Simulation summary

Calculations on Ba₂Mg₄ZnIn₃ [#115] with r²SCAN yield a spectral width of the indefinite-permittivity range of 0.00 eV and an average interband dielectric loss factor ε″ over the 800–2500 nm band of 29. Calculations on TlAg₂AsCl₆ [#146] with HSE06 yield a calculated direct band gap of 3.76 eV, a calculated Eg (with SOC) of 3.57 eV and a calculated direct gap Eg,dir with spin-orbit coupling included of 3.64 eV. With r2SCAN+U, we obtain for CsU(PO₄)₂ [#12] an elastic tensor component C44 of 13.0 GPa, an elastic tensor component C55 of 11.2 GPa, an elastic tensor component C66 of 19.7 GPa, an elastic tensor component C15 of -6.6 GPa, an elastic tensor component C25 of -4.8 GPa and an elastic tensor component C35 of -2.7 GPa. Calculations on NaDySe₂ [#166] with r2SCAN+rVV10 (remark: 4f levels left out) yield a band gap pressure coefficient of -53.4 meV/GPa, a calculated volume deformation potential of the band gap aV of 2.34 eV, a calculated V(∂Eg^dir/∂V) of 1.35 eV and a B of 43.9 GPa. With HSE06, we obtain for a neutral O interstitial in Nb4B2SnGe [P-6m2] (32-atom cell, from the pure elements) (remark: doubtful: it includes the strain energy of another functional's geometry) a defect formation enthalpy ΔHf of -1.24 eV. Calculations on HgZnSe₂ [#186] with r²SCAN yield a modulus of rigidity (Hill average) of 19.47 GPa, a polycrystalline Young's modulus (Hill) of 52.31 GPa, an elastic tensor component C11 of 78.39 GPa, an elastic tensor component C12 of 42.84 GPa and an elastic tensor component C13 of 39.34 GPa. With r2SCAN+rVV10, we obtain for C₂₀H₁₆N₁₄Ni [#2] an E above hull of 324 meV atom⁻¹, a cohesive energy of 5.02 eV/atom and a mass per unit volume of 1.63 g/cm³. With Boltzmann equation in r2SCAN, we obtain for delafossite CuAlO2 [R-3m] (temperature: 300) an average phonon linewidth-to-frequency ratio at 300 K from the Boltzmann transport equation with r2SCAN of 1.74 % and an off-diagonal fraction κOD/κL at 300 K (BTE, r2SCAN) of 0.24 %.